Simulation summary

1. Ni2Sb2S3Se3 (R3, rhombohedral): r2SCAN+rVV10 cell volume V (hexagonal axes) 646.8 Å³, number of atoms in the cell 30
2. Hf2Ge (I4/mcm, tetragonal): MACE-MPA-0 (machine-learned potential) conventional cell volume (12 atoms) 232.3 Å³
3. AgNbWAl9 (Fmm2, orthorhombic): PBEsol conventional cell volume 751.0 Å³, number of formula units Z 4
4. Al2NP (R3m, rhombohedral): r2SCAN+D3(BJ)-ATM volume of the unit cell (hexagonal axes) 178.6 Å³, number of formula units Z 3, volume per atom 14.88 Å³
5. TiAlCu2 (P4mm, tetragonal): MACE-MPA-0 (machine-learned potential) volume of the unit cell (Z = 1) 55.80 Å³, volume per atom 13.95 Å³
6. ZrGe2 (P6_222, hexagonal): PET-MAD-S 1.6 (machine-learned potential) cell volume (Z = 3) 165.6 Å³, volume per atom 18.40 Å³
7. ZnScAlO4 (Imma, orthorhombic): MACE-MPA-0+D3(BJ) (machine-learned potential) cell volume (28 atoms) 302.8 Å³
8. Al2CTe (I-42d, tetragonal): r2SCAN+rVV10 conventional cell volume (16 atoms) 296.8 Å³